Simulation summary

| Formula | Symmetry | Functional | Remark | Result |
|---|---|---|---|---|
| Ba3O9Rh2Sr | #164 | r²SCAN | - | conventional cell volume 233.5 Å³; number of atoms in the cell 15; volume per atom 15.56 Å³ |
| Sr3CaPd4Cu2Ge6 | Cm | GGA-PBEsol | - | conventional cell volume 641.4 Å³; number of formula units Z 2 |
| ScGa | Cmcm | r²SCAN | - | conventional cell volume (8 atoms) 159.3 Å³ |
| Ag2MgSe4Si | #7 | r²SCAN | - | conventional cell volume 402.6 Å³; number of atoms in the cell 16 |
| CuHf5Rh4 | #123 | r²SCAN | - | conventional cell volume (10 atoms) 171.1 Å³ |
| alpha-CdSO4 | Pmn21 | r²SCAN | - | conventional cell volume (Z = 2) 146.9 Å³ |
| silver aluminate | #122 | DFT-LDA | - | conventional cell volume 193.9 Å³; number of atoms in the cell 16; volume per atom 12.12 Å³ |
| Nd3Rb3S5Se | #173 | r²SCAN | - | conventional cell volume 727.7 Å³; number of formula units Z 2; volume per atom 30.32 Å³ |
| LaLuSe3 | #62 | MACE-MPA-0 (machine-learned potential) | - | conventional cell volume 551.3 Å³; number of formula units Z 4; volume per atom 27.56 Å³ |
| MgPd2Si2 | Cmcm | GGA-PBEsol | - | conventional cell volume 323.1 Å³; number of atoms in the cell 20 |
| GeMoSi | #107 | MACE-MPA-0 (machine-learned potential) | - | conventional cell volume 86.86 Å³; number of atoms in the cell 6 |
| HfTe6TiZr | #8 | rev-vdW-DF2 | - | conventional cell volume 515.9 Å³; number of formula units Z 2 |
| Cd2Se3Zn | #44 | Stillinger-Weber (force field) | - | conventional cell volume 311.3 Å³; number of atoms in the cell 12 |
| Cs3I5Li2 | #44 | AM05 | doubtful: it relaxed to a cell whose proportions differ from the given one's by over 8% | conventional cell volume 854.0 Å³; number of formula units Z 2 |
| Al2As3In | #44 | DFT-LDA | - | conventional cell volume (12 atoms) 286.8 Å³; volume per atom 23.90 Å³ |
| AuIn3La2 | #25 | r2SCAN+rVV10 | - | conventional cell volume 160.9 Å³; number of atoms in the cell 6; volume per atom 26.82 Å³ |
| Co3FePt | #11 | r²SCAN | - | conventional cell volume (10 atoms) 120.8 Å³ |
| bismuth triiodide | #12 | PET-OMat-S+D3(BJ) (machine-learned potential) | - | conventional cell volume (16 atoms) 679.3 Å³ |
| Hf5Sn3 | #193 | GGA-PBE | - | conventional cell volume 353.8 Å³; number of formula units Z 2 |
| AlIn4N6Sc | #6 | r²SCAN | - | conventional cell volume 141.5 Å³; number of atoms in the cell 12 |
| Br2Cu2HgI2 | #1 | GGA-PBEsol | - | conventional cell volume (Z = 1) 206.9 Å³ |
| osmium dioxide | #136 | GGA-PBEsol | - | conventional cell volume (Z = 2) 63.83 Å³ |
| Al6CoCu | #187 | EAM (force field) | - | conventional cell volume (8 atoms) 132.5 Å³ |
| Cu2In2STe3 | #5 | PET-MAD-S 1.6 (machine-learned potential) | - | conventional cell volume 443.7 Å³; number of formula units Z 2 |